Calculated properties

[r2SCAN] cobalt aluminum boride (Co2AlB) in Fm-3m: unit cell volume (Z = 4) = 149.4 Å³, volume per atom = 9.340 Å³
[PBEsol] MoRu in P-6m2: unit cell volume = 28.60 Å³, number of formula units Z = 1
[r²SCAN+rVV10] C12H20AuN3Se in P-1: unit cell volume = 706.0 Å³, number of formula units Z = 2, volume per atom = 9.540 Å³
[PET-OMat-S (machine-learned potential)] Ag-Cu compound Ag7Cu in R-3m: volume of the conventional unit cell (hexagonal axes, Z = 3) = 411.3 Å³, volume per atom = 17.14 Å³